Computed values

According to G₀W₀@r²SCAN, CaRh2O4 (Pmmn) has a G0W0-corrected r2SCAN minimum direct band gap of 2.75 eV and an energy of the minimum direct gap above Eg in r²SCAN-based G₀W₀ of 0.06 eV. According to r2SCAN, CaScRh3Si (R-3m) has a volume of 16.3 Å^3/atom.